With r2SCAN with HSE06 band edges, we obtain for La replacing Sr in SrCuSeF (#129) (growth conditions giving the lowest defect formation energy) (remark: further charges may be stable) a formation energy (EF = Eg/2) of 0.94 eV.
Calculations on I replacing Te in ScSiTe₃ (#162) (growth conditions giving the lowest defect formation energy) with r2SCAN+rVV10 with HSE06 band edges yield a formation energy (EF = Eg/2) of 0.86 eV.
Calculations on interstitial O in karrooite (MgTi2O5) (Cmcm) (in the growth that favours it most) with r2SCAN with HSE06 band edges (remark: further charges may be stable) yield a formation energy (EF = Eg/2) of 2.03 eV.
With r2SCAN+rVV10 with HSE06 band edges, we obtain for an Al self-interstitial in AuAlTe₂ (#72) (growth conditions giving the lowest defect formation energy) (remark: further charges may be stable) a formation energy (EF = Eg/2) of 2.44 eV.
With r2SCAN with HSE06 band edges, we obtain for interstitial Ni in MgO (Fm-3m) (in the growth that favours it most) (remark: further charges may be stable) a formation energy (EF = Eg/2) of 7.33 eV.
Calculations on Dy replacing Sc in ScWN₃ (#11) (host decomposition products as atomic reservoirs) with r2SCAN with HSE06 band edges yield a formation energy (EF = Eg/2) of 0.25 eV.
Calculations on a H interstitial in BaNdGaO₄ (#19) (growth conditions giving the lowest defect formation energy) with r2SCAN with HSE06 band edges yield a formation energy (EF = Eg/2) of 1.04 eV.
With r2SCAN with HSE06 band edges, we obtain for S on Al's site in Ag2Al2SeS3 (C2) (in the growth that favours it most) a formation energy (EF = Eg/2) of 3.06 eV.
Calculations on Si replacing Al in strontium thioaluminate (#70) (Wyckoff position 32h (0.12, 0.26, 0.75), at the chemical potential limit most favourable to the defect) with r2SCAN with HSE06 band edges (remark: further charges may be stable) yield a formation energy (EF = Eg/2) of 0.33 eV.
Calculations on Cl replacing O in Na₅Pr₄Si₄O₁₆F (#82) (8g position, fractional coordinates 0.11, 0.38, 0.03, growth environment where the defect forms most readily) with r2SCAN with HSE06 band edges yield a formation energy (EF = Eg/2) of 1.09 eV.
Calculations on Mg on In's site in In7AlP8 (F-43m) (site 24g at 0.0 0.25 0.25, in the growth that favours it most) with r2SCAN+rVV10 with HSE06 band edges yield a formation energy (EF = Eg/2) of 0.43 eV.
Calculations on Zr on Pr's site in Rb3Pr3P4S16 (P-1) (site 2i at 0.27 0.98 0.53, in the growth that favours it most) with r2SCAN+rVV10 with HSE06 band edges yield a formation energy (EF = Eg/2) of 0.47 eV.
With r2SCAN+rVV10 with HSE06 band edges, we obtain for a H interstitial in CsLiHgS₂ (#67) (growth conditions giving the lowest defect formation energy) (remark: further charges may be stable) a formation energy (EF = Eg/2) of 1.51 eV.
Calculations on a vacancy on the O sublattice in sodium orthoplumbate (#2) (2i site at (0.01, 0.69, 0.62), under the growth conditions most favorable for the defect) with r2SCAN with HSE06 band edges (remark: further charges may be stable) yield a formation energy (EF = Eg/2) of 0.24 eV.
With r2SCAN with HSE06 band edges, we obtain for a vacancy on the N sublattice in ordered In₀.₅Al₀.₅N (#26) (lattice site 2a (0 0.19 0.59), host decomposition products as atomic reservoirs) (remark: further charges may be stable) a formation energy (EF = Eg/2) of 1.80 eV.
Calculations on a vacancy on the Ba sublattice in BaAl₄S₇ (#31) (growth conditions giving the lowest defect formation energy) with r2SCAN with HSE06 band edges (remark: further charges may be stable) yield a formation energy (EF = Eg/2) of 0.04 eV.